Simulation summary

1. Hf3Ni3Sb4 in #220: AMSET without the carriers' screening of phonons (r2SCAN's bands fitted to HSE06's, with spin-orbit coupling) AMSET-calculated electron mobility μ_e at 600 K 121 cm²/(V s), n-type PF_max at 600 K calculated with AMSET 31.7 μW/(cm K²), S (AMSET, n_e = 10¹⁹ cm⁻³, T = 600 K) -319 uV/K, peak n-type ZT at 600 K with an assumed lattice thermal conductivity 1.06, electron mobility μ_e at 600 K along the second-highest-mobility axis (AMSET) 121 cm²/(V s), polar optical phonon scattering rate of electrons in the pure crystal at 600 K 34.4 per ps